Task: estimate the r2SCAN+rVV10 result for ZrP₂S₆ (Fdd2, #43).
Answer: calculated least direct gap slope with log volume 0.30 eV and hydrostatic bulk modulus 13.1 GPa

Task: estimate the r2SCAN+rVV10 result for Cs₃BAs₂ (C2/c, #15).
Answer: calculated least direct gap slope with log volume -0.42 eV and hydrostatic bulk modulus 16.3 GPa